Compound & Space group & System & Theory & Remark & Result \\
\hline
YTiPt6 & P4/mmm & - & HISS & - & electronic density of states near the Fermi level (within about 0.2 eV) 0.309 states/eV per atom \\
HfTa4C3N & Cm & +1% strain applied along the [100] axis & rev-vdW-DF2 & - & electronic density of states near the Fermi level (within about 0.2 eV) 0.438 states/eV per atom \\
Y3NiCu2Al3 & P-62m & - & r2SCAN meta-GGA & - & electronic density of states near the Fermi level (within about 0.2 eV) 0.723 states/eV per atom \\
TaNbCN & Pmn21 & - & mBEEF & - & electronic density of states near the Fermi level (within about 0.2 eV) 0.347 states/eV per atom \\
V2TaSn & Cmcm & -2.25% biaxial strain in the (001) plane, other dimensions held & rev-vdW-DF2 & - & electronic density of states near the Fermi level (within about 0.2 eV) 0.871 states/eV per atom \\
RhCuPt3 & I4mm & - & BEEF-vdW & - & electronic density of states near the Fermi level (within about 0.2 eV) 0.827 states/eV per atom \\
TaPd & P4/mmm & - & DFT (PBEsol) & - & electronic density of states near the Fermi level (within about 0.2 eV) 0.745 states/eV per atom; mean magnitude of the group velocity on the Fermi surface 5.417 10⁵ m/s; polycrystalline shear modulus in the Voigt-Reuss-Hill approximation 86.86 GPa; aggregate Young's modulus Y (VRH) 231.4 GPa; stiffness matrix element C11 413.6 GPa; stiffness matrix element C12 108.7 GPa \\
PtAg & P-3m1 & - & HSE06 hybrid DFT & - & electronic density of states near the Fermi level (within about 0.2 eV) 0.415 states/eV per atom; mean magnitude of the group velocity on the Fermi surface 8.431 10⁵ m/s \\
Hf4MnRh3 & P4/mmm & +2.4% strain applied along the [110] axis & WC & - & electronic density of states near the Fermi level (within about 0.2 eV) 0.613 states/eV per atom \\
L12 TiCo3 & - & +0.75% strain applied along the [111] axis & TASK & doubtful & electronic density of states near the Fermi level (within about 0.2 eV) 0.789 states/eV per atom; mean magnitude of the group velocity on the Fermi surface 2.922 10⁵ m/s; spin polarization near E_F -91.28 %; largest on-site spin moment 1.287 μ_B \\
Ti3InB & Pm-3m & - & HSE12 & - & electronic density of states near the Fermi level (within about 0.2 eV) 0.426 states/eV per atom; polycrystalline shear modulus in the Voigt-Reuss-Hill approximation 114.4 GPa; aggregate Young's modulus Y (VRH) 272.0 GPa; stiffness matrix element C11 341.1 GPa; stiffness matrix element C12 47.84 GPa; stiffness matrix element C44 96.83 GPa \\
BaPdP & P63/mmc & fixed BaCuP cell & WC & - & electronic density of states near the Fermi level (within about 0.2 eV) 0.685 states/eV per atom \\
W2MoCo3 & Pmm2 & - & MS-B86bl & - & electronic density of states near the Fermi level (within about 0.2 eV) 1.109 states/eV per atom \\
InB4P5 & R3m & - & HSEsol & - & electronic density of states near the Fermi level (within about 0.2 eV) 0.090 states/eV per atom \\
Ru2Co2Ni3 & Cmmm & fixed Fe2Co2Ni3 cell & HSE06 hybrid DFT & - & electronic density of states near the Fermi level (within about 0.2 eV) 0.382 states/eV per atom; spin polarization near E_F 2.57 %; largest on-site spin moment 2.188 μ_B \\
TiPtAl & P63/mmc & uniaxially strained by +2.4% along [11-20], zero transverse strain & r2SCAN meta-GGA & - & electronic density of states near the Fermi level (within about 0.2 eV) 0.624 states/eV per atom; strain energy per atom 8.157 meV atom⁻¹; uniaxial tensile stress (negative in compression) 6.887 GPa \\
Hf3ZrCN3 & Immm & - & r2SCAN meta-GGA & - & electronic density of states near the Fermi level (within about 0.2 eV) 0.248 states/eV per atom \\
Ba2SrFeO6 & Fm-3m & - & DFT (PBEsol) & - & electronic density of states near the Fermi level (within about 0.2 eV) 0.466 states/eV per atom; spin polarization near E_F -95.97 %; polycrystalline shear modulus in the Voigt-Reuss-Hill approximation 39.29 GPa; aggregate Young's modulus Y (VRH) 105.6 GPa; stiffness matrix element C11 229.6 GPa; stiffness matrix element C12 54.46 GPa \\
Co4HfNbSi4 & Cmmm & - & optB86b-vdW & - & electronic density of states near the Fermi level (within about 0.2 eV) 0.484 states/eV per atom \\
VZnBi & I4/mmm & - & r2SCAN meta-GGA & doubtful: the average over energy may be far from the value at the Fermi level itself, and can even change the other way & electronic density of states near the Fermi level (within about 0.2 eV) 0.648 states/eV per atom \\
OsF6 & P-31m & - & EV93 & - & electronic density of states near the Fermi level (within about 0.2 eV) 0.887 states/eV per atom; spin polarization near E_F 100 %; largest on-site spin moment 1.501 μ_B \\
GaSe & P63/mmc & - & M06-SX & - & electronic density of states near the Fermi level (within about 0.2 eV) 0.278 states/eV per atom; mean magnitude of the group velocity on the Fermi surface 9.135 10⁵ m/s \\
Al5N2P2Sb & R3m & - & DFT-LDA & doubtful & electronic density of states near the Fermi level (within about 0.2 eV) 0.213 states/eV per atom \\
V2CGe MAX phase & - & P = 9 GPa & revTPSS & - & electronic density of states near the Fermi level (within about 0.2 eV) 0.603 states/eV per atom \\